Calculated properties

1. monoclinic GaSCl (P21/m), constrained to the AlSCl lattice: r2SCAN+D3(BJ) lowest optical phonon frequency at Γ (imaginary shown as negative) 70.35 cm^-1